Formula & Symmetry & Theory & Remark & Result \\
\hline
Be2 C1 N2 V2 & P-3m1 & r²SCAN+rVV10 & - & unit-cell volume 108.6 Å³; number of atoms in the cell 14 \\
SrMg6Au4 & P-6m2 & DFT-r2SCAN & - & unit-cell volume (11 atoms) 231.8 Å³ \\
Ga1 Sc1 Ti1 & P4/nmm & DFT-r2SCAN & - & unit-cell volume 115.0 Å³; number of formula units Z 2; volume per atom 19.16 Å³ \\
Ni4 P2 Si5 V4 & I4/mmm & DFT-PBE & - & unit-cell volume (60 atoms) 735.0 Å³ \\
Ag2 Ge1 O3 & P212121 & DFT-PBEsol & - & unit-cell volume 336.5 Å³; number of atoms in the cell 24 \\
Co1 Rh7 & Fm-3m & TM & not the ground state & unit-cell volume 431.4 Å³; number of atoms in the cell 32 \\
Al1 Co1 Ni1 Ta1 & F-43m & DFT-r2SCAN & - & unit-cell volume (16 atoms) 206.7 Å³ \\
Al1 Cu6 Ge1 & Pmm2 & DFT-r2SCAN & - & unit-cell volume (Z = 1) 97.65 Å³ \\
A15 Mo3Ga & Pm-3n & DFT-r2SCAN & - & unit-cell volume 120.7 Å³; number of atoms in the cell 8 \\
Cu3VTe2Se2 & Cmm2 & DFT-r2SCAN & - & unit-cell volume 379.5 Å³; number of atoms in the cell 16 \\
Bi7Sb3 & R3m & r²SCAN+rVV10 & - & unit-cell volume (hexagonal axes) 1025 Å³; number of formula units Z 3 \\
Cl5 Ta1 & P21/c & PBE+D3(BJ) & doubtful & unit-cell volume (24 atoms) 710.1 Å³ \\
NaSrPd2H4 & P4/mmm & DFT-r2SCAN & - & unit-cell volume (Z = 1) 98.16 Å³; volume per atom 12.27 Å³ \\
BaSe3 & P-421m & PET-MAD-S 1.6 (machine-learned potential) & - & unit-cell volume (Z = 2) 230.3 Å³ \\
B4 Co11 Lu3 & P6/mmm & DFT-r2SCAN & - & unit-cell volume (Z = 1) 206.6 Å³ \\
Li1 P1 S1 & P21/m & r²SCAN+rVV10 & doubtful: it relaxed to a cell whose proportions differ from the given one's by over 8% & unit-cell volume 110.2 Å³; number of atoms in the cell 6; volume per atom 18.37 Å³ \\
Hf1 Mo1 N2 & P4/mmm & DFT-PBE & - & unit-cell volume (4 atoms) 43.77 Å³ \\
CaSi & Pnma & DFT-r2SCAN & - & unit-cell volume (Z = 4) 189.4 Å³; volume per atom 23.68 Å³ \\
Mo4 Y1 Zr1 & F-43m & DFT-r2SCAN & - & unit-cell volume (24 atoms) 454.8 Å³ \\
Hf1 Zr2 & P6/mmm & PET-OMAD-S (machine-learned potential) & - & unit-cell volume (3 atoms) 65.68 Å³ \\
N1 Ti6 & Cmmm & MS-PBEl & - & unit-cell volume 214.5 Å³; number of formula units Z 2; volume per atom 15.32 Å³ \\
O5 Ta1 V1 & I4mm & DFT-PBEsol & - & unit-cell volume (Z = 2) 237.8 Å³; volume per atom 16.98 Å³ \\
Sn3Pb3S2Te4 & Pm & PET-OMat-S (machine-learned potential) & - & unit-cell volume (Z = 1) 382.8 Å³; volume per atom 31.90 Å³ \\
Br1 Rh1 Te1 & P3m1 & rev-vdW-DF2 & - & unit-cell volume (Z = 1) 74.80 Å³ \\